ZnSiAsP (space group I212121, orthorhombic) by MS-B86bl → cell volume (16 atoms) 326.3 Å³
Sr3HfZr2O9 (space group P4/mmm) by SevenNet-0 (machine-learned potential) → unit cell volume (15 atoms) 219.0 Å³
lanthanum copper oxyselenide (LaCuOSe) (space group P4/nmm, tetragonal) by PBEsol → conventional cell volume 139.3 Å³, number of atoms in the cell 8
monoclinic zinc diphosphide by r²SCAN → volume of the conventional unit cell 470.6 Å³, number of atoms in the cell 24
ordered Zr0.5Ti0.5N (space group P4/mmm, tetragonal) by MACE-MPA-0 (machine-learned potential) → unit-cell volume 44.51 Å³, number of atoms in the cell 4
La2Y4Li5Cd (space group I4/mmm, tetragonal) by r²SCAN → unit cell volume (24 atoms) 653.5 Å³, volume per atom 27.23 Å³
Na3LiMo6Se8 (space group P-1, triclinic) by r²SCAN → unit cell volume 364.0 Å³, number of formula units Z 1, volume per atom 20.22 Å³
Ti4AlC2N3 (space group R3m, rhombohedral) by GFN1-xTB (tight binding) → conventional cell volume (hexagonal axes, 30 atoms) 267.9 Å³
ordered Zn0.5Hg0.5I2 (space group P-4m2, tetragonal) by PBE+D3(BJ) → unit-cell volume 227.4 Å³, number of atoms in the cell 6
Sn6Se5 (space group C2/m, monoclinic) by PET-OMAD-S (machine-learned potential) → conventional cell volume (22 atoms) 574.9 Å³
NaAlSi (space group P4/nmm) by PBEsol → unit-cell volume (6 atoms) 123.1 Å³
Lu3AlO6 (space group Cmc21) by r²SCAN → cell volume V 492.0 Å³, number of formula units Z 4, volume per atom 12.30 Å³